Ca$_2$Ir$_2$Ge$_2$B [C2/m] | r2SCAN | formation energy relative to the convex hull 0.0 meV atom⁻¹ | E$_{coh}$ per atom 5.41 eV per atom | DOS at the Fermi level 0.25 per eV per atom | γ$_{bare}$ 4.06 mJ/(mol K²) | crystallographic density D$_x$ 7.92 g/cm^3 | formation energy with SOC -0.773 eV per atom
Fe$_2$WAl [P4/mmm] | r2SCAN | formation energy relative to the convex hull 134 meV atom⁻¹ | E$_{coh}$ per atom 5.26 eV per atom | DOS at the Fermi level 0.45 per eV per atom | γ$_{bare}$ 4.20 mJ/(mol K²) | crystallographic density D$_x$ 10.28 g/cm^3 | formation energy with SOC -0.030 eV per atom
VCr3 [P4/mmm] | r2SCAN | formation energy relative to the convex hull 27 meV atom⁻¹ | E$_{coh}$ per atom 3.76 eV per atom | DOS at the Fermi level 0.57 per eV per atom | γ$_{bare}$ 5.40 mJ/(mol K²) | crystallographic density D$_x$ 6.69 g/cm^3
Ag$_2$Te$_3$ [Immm] | r²SCAN+rVV10 | formation energy relative to the convex hull 97 meV atom⁻¹ | E$_{coh}$ per atom 2.72 eV per atom | DOS at the Fermi level 0.25 per eV per atom | γ$_{bare}$ 3.00 mJ/(mol K²) | crystallographic density D$_x$ 7.04 g/cm^3 | formation energy with SOC 0.054 eV per atom